{"compound": "hexagonal intermetallic RuAl3", "space_group": "P6_3/mmc", "method": "TM", "unit cell volume (Z = 2) [Å³]": 120.9}